Simulation summary

Crystal & Functional & Volume of the unit cell (16 atoms) [Å³] & Volume per atom [Å³] \\
\hline
β-NaGaO2 & r²SCAN & 209.6 & 13.10 \\